Simulation summary

We ran r²SCAN on HfIr2Al3 (space group Pmc21, no. 26) (remark: metallic, and in good metals electrons carry most of the heat) and found that its bulk over shear modulus is 2.23, its longitudinal sound speed is 5.03 km/s, its transverse sound speed is 2.66 km/s, its mean sound speed is 2.98 km/s, its Debye temperature is 354 K and its minimum lattice thermal conductivity is 0.92 W/(m K).
We ran r²SCAN on Sr6TiO8 (space group Fm-3m, no. 225) (remark: without LO-TO splitting) and found that its highest zone-center phonon frequency is 549 cm⁻¹.
When non-crystalline Si0.65Sr0.18Mg0.17OxNy (N/(N+O) = 0.1) is calculated with HSE (remark: a learned potential made the glass), the calculated gap with tail states is 4.582 eV.
We ran HSE on CaBi7Ti6O24 (space group P1, no. 1) and found that its sizes of the largest moments within atomic spheres (O) is 0.20 μB and its sizes of the largest moments within atomic spheres (Bi) is 0.11 μB.
We ran HSE on cobalt(II) metaphosphate (space group P-31m, no. 162) (remark: not the ground state) and found that its lowest optical phonon at the zone centre (negative if imaginary) is 209.5 cm⁻¹.
We ran r²SCAN on Li3In(BO3)2 (space group P21/c, no. 14) and found that its elastic constant (C46) is -7.1 GPa.
We ran r²SCAN on Pd2B (space group Pnnm, no. 58) (at 600 K) and found that its cubic forces at classical thermal displacements percent of harmonic is 28, its four phonon percent of heat carrying phonons scattering is 18 and its tunnelling percent of conductivity is 11.
When Ba4CuGa4 (space group P42/nmc, no. 137) is calculated with r²SCAN, the electrons per atom (filled shells, Ba 5p) is 5.9, the band centre from the Fermi level (filled shells, Ba 5p) is -14.27 eV, the electrons per atom (filled shells, Cu 3d) is 9.8, the band centre from the Fermi level (filled shells, Cu 3d) is -3.39 eV, the electrons per atom (filled shells, Ga 4s) is 1.4 and the band centre from the Fermi level (filled shells, Ga 4s) is -5.70 eV.
We ran r2SCAN+rVV10 on non-crystalline Ge14Te86 (remark: a learned potential made the glass; this method failed its lab check; its conductivities tend to be low) and found that its Allen-Feldman thermal conductivity (100 K) is 0.123 W/(m K), its Allen-Feldman thermal conductivity (150 K) is 0.127 W/(m K), its Allen-Feldman thermal conductivity (200 K) is 0.129 W/(m K), its Allen-Feldman thermal conductivity (250 K) is 0.129 W/(m K), its Allen-Feldman thermal conductivity (400 K) is 0.130 W/(m K) and its Allen-Feldman thermal conductivity (500 K) is 0.130 W/(m K).
When a missing O atom (v_O) in Li5TaO5 (space group C2/m, no. 12) (site 4i at 0.16 0 0.82, in the growth that favours it most) is calculated with r2SCAN with HSE06 band edges, the formation energy with Fermi level in mid gap is -1.06 eV.
When triplite lithium copper fluorosulfate is calculated with r2SCAN+U, the quadrupole coupling size (Cu) is 106 MHz, the highest NQR line (Cu) is 53.4 MHz, the field gradient Vzz (S) is -1.72 ×10²¹ V/m², the field gradient's asymmetry (S) is 0.57, the quadrupole coupling size (S) is 2.89 MHz and the highest NQR line (S) is 1.52 MHz.
We ran r²SCAN on Zr2TcCo (space group Fm-3m, no. 225) and found that its shear modulus is 74 GPa and its Young's modulus is 192 GPa.
When B2 barium monosulfide is calculated with r2SCAN+rVV10, the elastic constant (C11) is 129 GPa, the elastic constant (C12) is 13.8 GPa and the elastic constant (C44) is 15.2 GPa.
When Zr5SiSb3 (space group P63/mcm, no. 193) is calculated with r²SCAN, the reflectance (450 nm) is 44 %, the reflectance (550 nm) is 49 %, the reflectance (633 nm) is 57 % and the reflectance (650 nm) is 57 %.
When CdZn4Se4S (space group Imm2, no. 44) is calculated with r2SCAN shifted to the HSE06 gap, the calculated onset above band gap is 0.04 eV, the onset of direct absorption at 10 per μm is 3.59 eV, the direct absorption at 589 nm is 0.00 per μm and the efficiency of an ideal solar cell 0.5 μm thick by direct absorption is 15.0 %.
When TiGeO4(112) (space group I-4m2, no. 119) (2 O termination above TiGe) is calculated with r²SCAN, the filled surface states above valence top is 0.13 eV and the tensile surface stress averaged over directions is -3.6 N/m.